Mg2Ge5ZnO8 (space group P4mm, #99), pressure: 1.5 GPa
functional: B3LYP
calculated band gap: 1.81 eV

P63mc ZnO(10-10) on P-3m1 CaZn2As2(10-11)
functional: r2SCAN+rVV10
interfacial work of separation: 1.15 J/m²
minimum interfacial distance: 2.01 Å
interface dipole potential: 0.445 eV

Al2TaW5 (space group P-4m2, #115)
functional: optB88-vdW
formation energy per atom: -0.10 eV per atom

film of Li2Te(111) on Sb2Se3(100)
functional: r2SCAN+rVV10
interfacial work of separation: 0.25 J/m²
minimum interfacial distance: 2.63 Å
interface dipole potential: -0.28 eV

LaKP2S6 (space group P2_1/c, #14)
functional: r2SCAN meta-GGA
bandgap pressure coefficient α_P: 21.7 meV/GPa
calculated volumetric deformation potential of the energy gap: -0.52 eV
calculated hydrostatic deformation potential of the lowest direct gap (dE/d ln V): -0.66 eV
K: 23.8 GPa

Co6WNb (space group P-3m1, #164)
functional: PET-OMat-S (machine-learned potential)
C44: 107.8 GPa
Poisson's ratio ν_H in the Hill approximation: 0.277
v_L (polycrystal): 6.017 km/s
transverse sound velocity v_t of the polycrystalline aggregate: 3.343 km/s
Debye temperature Θ_D from the average sound velocity: 487.1 K

FeLa3SiS7 (space group P6_3, #173)
functional: r2SCAN meta-GGA
mean-field critical temperature: 328 K
Weiss constant θ: -327 K
bandwidth of spin-wave excitations: 58 meV
max. magnon speed: 27 km/s

interface of Ge with In0.1875Al0.1875Ga0.625As grown on GaAs(110)
functional: HSE06 with spin–orbit coupling
valence band offset ΔE_v (positive if lower in In0.1875Al0.1875Ga0.625As): 0.578 eV
calculated bandgap of Ge: 0.711 eV
calculated bandgap of In0.1875Al0.1875Ga0.625As: 1.36 eV

Y4Te3S4 (space group C2/m), holes
functional: HSE06 with spin–orbit coupling
peak relaxation-time-normalized power factor at room temperature: 13 ×10¹⁰ W/(m K² s)
peak relaxation-time-normalized power factor at 600 K: 21 ×10¹⁰ W/(m K² s)
peak relaxation-time-normalized power factor at 900 K: 22 ×10¹⁰ W/(m K² s)

Mo3Bi2O12 (space group C2/c, #15)
functional: HSE06 hybrid DFT
calculated band gap: 3.74 eV
experimental value: Mo3Bi2O12 (P21/c): band gap = 2.88 eV

C18H32MnN2O8P2 (space group P-1), (010) surface, ending in H over H, CH (out of CH2O), 2 H (out of C2H3), H, C2H (out of C2H3), CO, HO (out of CH2O), H, P and 2 H
functional: r2SCAN+rVV10
sphere-integrated magnetic moment of the topmost manganese atoms: 4.17 μB

MgLiKO2 (space group C2/m, #12)
functional: HSE06 hybrid DFT
calculated max. energy gap near E_F: 5.147 eV
calculated energy gap between occupied and unoccupied states: 5.147 eV

BaSrTiS4 (space group P21/m)
functional: r2SCAN meta-GGA
lattice parameter a: 6.869 Å
cell parameter along the b axis: 6.786 Å
unit-cell edge length c: 8.666 Å
mass density: 3.473 g/cm³
mean distance to the closest neighbouring atom: 2.489 Å
interaxial angle β in the conventional cell: 108.3 degrees

AlZn3Sc2 (space group Fmmm, #69)
functional: r2SCAN meta-GGA
magnetization: 0.069 T
spin polarization at E_F: 14 %

RbNa2UCl6 (space group R3)
functional: r2SCAN+U
electron mass m* in the basal (ab) plane: 20 m_0
effective mass of electrons along the crystallographic c axis: 7.4 m_0

BeNa2GeSe4 (space group I-4, #82)
functional: r2SCAN meta-GGA
E_above_hull: 17 meV/atom
cohesive energy per atom: 3.39 eV per atom
mass density: 3.81 g/cm³

AgAsTeO6 (space group P-31c), Si on As's site
functional: r2SCAN with HSE06 band edges
remark: further charges may be stable
zero-phonon transition energy for electron capture by the q = 0 defect: 1.45 eV
lattice relaxation energy for electron capture by the 0 charge state: 0.28 eV
mean phonon energy of the q → q − 1 electron-capture transition with q = 0: 60 meV
Huang–Rhys factor S (lower bound, electron capture, q = 0): 4.7
classical NMP barrier (e⁻ capture, initial charge state 0): 1.21 eV
PL band maximum ħω_max for radiative capture of a CBM electron in charge state 0: 1.17 eV

BaGeTeO6 (space group P-6c2, #188), Ge_Te defect, under the most favorable growth conditions for the defect
functional: r2SCAN with HSE06 band edges
remark: further charges may be stable
ΔE_f(q = -1) with the Fermi energy at the VBM: 5.08 eV
ΔE_f(q = -2) with the Fermi energy at the VBM: 7.97 eV

InHfSe2 (space group R-3m, #166)
functional: PET-OMat-S (machine-learned potential)
bulk modulus: 36 GPa

Au2KP (space group I-42d, #122), +0.75% biaxial strain parallel to (001)
functional: r2SCAN meta-GGA
volume: 30.9 A^3/atom

ZrPuN2Te (space group P2_1/m, #11)
functional: r2SCAN meta-GGA
D(E_F): 0.098 per eV per atom

CrZnBaF7 (space group P2_1/c, #14)
functional: r2SCAN+U
E_above_hull: 1 meV/atom
mass density: 4.93 g/cm³

a-B-C-N (33 at.% C and 12 at.% N, balance B, density 3.109 g/cm³)
functional: r2SCAN+rVV10
remark: a learned potential made the glass; the glass is under strong stress; this method failed its lab check; its conductivities tend to be low
harmonic Allen-Feldman heat conductivity at room temperature: 2.15 W/m-K
thermal diffusivity α at room temperature: 0.822 mm²/s

MnGeSe3 (space group P2_1/m, #11), T = 300 K
functional: r2SCAN+rVV10
remark: metallic, and in good metals electrons carry most of the heat; the lattice part leaves out scattering by electrons, so may be too high
κ_ph: 2.5 W/m-K
isotope-pure lattice thermal conductivity (LTC): 2.5 W/m-K
κ_ph with boundary scattering for 100 nm grains: 1.9 W/m-K
phononic thermal diffusivity: 1.4 mm²/s
C_V/V: 1.82 MJ/(m³ K)
anharmonic phonon linewidth as a percentage of phonon frequency (weighted by heat capacity): 2.1

Hg2Zn3S4Te (space group Imm2, #44), +1.6% biaxial strain parallel to (001)
functional: optB88-vdW
remark: doubtful: the gap is so narrow that the bands may be crossed or inverted
calculated lowest direct bandgap: 0.180 eV

GeSi3 (space group Pmn2_1, #31)
functional: DFT (PBEsol)
lowest zone-centre optic mode frequency (negative when imaginary): 94.18 cm^-1
κ_l,avg (300 K): 53.14 W/m-K
Tr(κ_L)/3 at room temperature with zero isotopic mass variance: 58.00 W/m-K
experimental value: Si0.75Ge0.25 (alloy, amorphous): thermal conductivity = 0.76 W/(m K) (298 K, sputtered film, out-of-plane)

hexagonal RbMgF3 (space group P63/mmc), Ho on Mg's site, site 2a at 0 0 0
functional: HSE06 hybrid DFT
remark: 4f levels left out
charge-state transition level (+1/0) referenced to the VBM: 8.41 eV
donor ionization energy (+1/0): 0.89 eV

ZnPt4La2Sb3 (space group P-4m2, #115)
functional: r2SCAN meta-GGA
average Bader volume per La atom: 22.5 Å³
average Bader volume per Pt atom: 24.2 Å³
average Bader volume per Zn atom: 14.4 Å³
average Bader volume per Sb atom: 21.1 Å³

CoAgAs (space group P-62m)
functional: r2SCAN+rVV10
formation energy per atom: 0.17 eV per atom

ScB9N (space group R-3m, #166), dilute Hf_Sc defect
functional: r2SCAN meta-GGA
remark: with a chemical potential of -3.3 eV for the replaced atom
enthalpy of dissolution of the solute from its elemental form: -1.81 eV

Al2CS (space group P-4m2), +4.5% shear strain between [001] and [110]
functional: PET-OMat-S (machine-learned potential)
E_strain: 7.643 meV/atom
shear stress component: 3.534 GPa

Cu2SrO3 (space group Cmmm, #65)
functional: r2SCAN meta-GGA
shear modulus G: 52.2 GPa
elastic modulus (E): 135 GPa
Poisson coefficient: 0.29
mass density: 5.51 g/cm³
K: 89.6 GPa
universal anisotropic index: 3.3